Calculations on VNbC₂ [I4₁/amd] with BEEF-vdW yield a unit cell volume of 163.9 Å³, a number of atoms in the cell of 16 and a volume per atom of 10.24 Å³. With PET-OMat-S (machine-learned potential), we obtain for NiCu [Pm3̄m] a unit cell volume (Z = 1) of 22.48 Å³ and a volume per atom of 11.24 Å³. With DFT (PBE), we obtain for Ta₃Hf₂MnSb₂ [Pm] a unit cell volume (8 atoms) of 150.8 Å³. Calculations on SrCu₃Ag₂ [Imm2] with MS-B86bl yield a unit cell volume (Z = 2) of 219.6 Å³. Calculations on Ba2BiScO6 [Fm-3m] with r2SCAN+rVV10 yield a unit cell volume (40 atoms) of 583.2 Å³. With hybrid DFT (HSE06), we obtain for Na₄Ba₂SrCaBi₄ [C2/m] a volume of the conventional unit cell (24 atoms) of 817.3 Å³ and a volume per atom of 34.05 Å³. With hybrid DFT (HSE06), we obtain for ScTiPt4Al2 [P4/mmm] a unit cell volume (Z = 1) of 124.7 Å³. With hybrid DFT (HSE06), we obtain for CdZn₄O₅ [I4/mmm] a cell volume V of 212.7 Å³ and a number of formula units Z of 2. Calculations on Ta5Pd2 [I4/mmm] with DFT (PBEsol) yield a conventional cell volume (Z = 2) of 234.6 Å³. Calculations on Zr₄Ti₄ZnAg₃ [I4mm] with r2SCAN+SOC yield a unit cell volume of 453.8 Å³, a number of formula units Z of 2 and a volume per atom of 18.91 Å³. Calculations on FePSe [Pmn2₁] with DFT (r2SCAN) yield a volume of the conventional unit cell of 89.52 Å³ and a number of atoms in the cell of 6. With MACE-MPA-0 (machine-learned potential), we obtain for Ba₂RuPbS₆ [P4/mmm] a conventional cell volume of 258.8 Å³, a number of formula units Z of 1 and a volume per atom of 25.88 Å³. With DFT (PBEsol), we obtain for MoCrO₆ [Amm2] a volume of the unit cell of 219.4 Å³, a number of atoms in the cell of 16 and a volume per atom of 13.71 Å³. With r2SCAN+rVV10, we obtain for Mg2BiI [R-3m] a conventional cell volume (hexagonal axes) of 742.1 Å³ and a number of atoms in the cell of 24. Calculations on GeCl₂F₃I [Cmce] with r2SCAN+rVV10 yield a volume of the unit cell of 1250 Å³ and a number of atoms in the cell of 56. With DFT (PBEsol), we obtain for Ni2MnGa [I4/mmm] a unit cell volume of 92.87 Å³ and a number of formula units Z of 2. With hybrid DFT (HSE06), we obtain for Ag₂CuSbS₄ [Pmn2₁] a unit cell volume (Z = 2) of 364.5 Å³. Calculations on La₂CoIr₅Rh₄ [Immm] with MACE-MPA-0 (machine-learned potential) yield a volume of the unit cell (Z = 2) of 422.1 Å³. Calculations on TaPt2Ni [Pmmn] with MACE-MPA-0 (machine-learned potential) yield a unit cell volume of 117.9 Å³ and a number of formula units Z of 2. Calculations on Cd3Hg2S3Se2 [C2] with hybrid DFT (HSE06) yield a volume of the unit cell of 540.4 Å³ and a number of formula units Z of 2. With DFT (r2SCAN), we obtain for LaAsSb [P4/nmm] a unit cell volume (6 atoms) of 166.1 Å³ and a volume per atom of 27.68 Å³. With DFT (r2SCAN), we obtain for WMnP [Pnma] a volume of the conventional unit cell of 151.0 Å³, a number of formula units Z of 4 and a volume per atom of 12.58 Å³. With DFT (LDA), we obtain for Co₂Cu [C2/m] a volume of the unit cell of 123.6 Å³ and a number of formula units Z of 4. With r2SCAN+U, we obtain for perovskite SmMnO₃ a unit cell volume of 236.2 Å³ and a number of formula units Z of 4.